r2SCAN+U gives Sc2GaVO6 [R3] an average on-site IFC (Sc) of 248 N/m, an average on-site IFC (Ga) of 243 N/m, an average on-site IFC (V) of 308 N/m and an average on-site IFC (O) of 197 N/m.

PBEsol gives SnHg4Se2Te3 [Cm] a density of electronic states g(E) within roughly 0.2 eV on either side of the Fermi level of 0.223 states/eV per atom, a Hill-averaged shear modulus GH of 9.21 GPa, an E_VRH of 26.02 GPa, a νH of 0.413, a polycrystalline P-wave velocity of 2.712 km/s and a speed of sound (shear waves, polycrystal) of 1.044 km/s.

r2SCAN predicts that orthorhombic MoGa2O6 [No. 60] has a V/N of 10.5 Å3/atom.

r2SCAN+SOC predicts that n-type carriers in rhombohedral ScHCl [No. 166] (remark: The undoped crystal's own electrons and holes change the coefficient by 10 μV/K or more up to 10²¹ per cm³ at 300 K, up to 10²¹ at 600 K and up to 10²¹ at 900 K, and the second set's often at heavier doping and lower temperature too. Those values hang on the overlap, and on giving electrons and holes the same relaxation time. r2SCAN can close a real gap. HSE06 gives these bands no gap) has a Seebeck coefficient (1e+18 cm⁻³ doping, 300 K) of -31 μV/K, a Seebeck coefficient (1e+19 cm⁻³ doping, 300 K) of -31 μV/K, a Seebeck coefficient (1e+20 cm⁻³ doping, 300 K) of -32 μV/K and a Seebeck coefficient (1e+21 cm⁻³ doping, 300 K) of -30 μV/K.

r2SCAN gives orthorhombic CoVGe [No. 62] (biaxially strained by -2.4% in the (001) plane, cell otherwise fixed) (remark: doubtful) an E_strain of 22.71 meV atom⁻¹.

HSE06 gives cubic Cs2LiCmCl6 [No. 225] a theoretical direct band gap of 6.10 eV and a theoretical electronic band gap Eg with SOC included of 5.61 eV.

r2SCAN predicts that orthorhombic AlOF [No. 62] (300 K) has a lattice thermal conductivity (kL) of 6.0 W/(m K), a monoisotopic lattice thermal conductivity of 6.0 W/(m K), a lattice thermal conductivity at a grain size of 100 nm of 4.6 W/(m K), a thermal diffusivity of the lattice of 2.2 mm²/s, an isochoric heat capacity per unit volume of 2.76 MJ/(m³ K) and a heat-capacity-weighted anharmonic linewidth (% of frequency) of 1.7.

LDA gives orthorhombic Hg2Cd3S4Te [No. 44] (+3% isotropic strain within the (100) plane) (remark: without LO-TO splitting) a highest Γ-point phonon frequency of 269 cm^-1.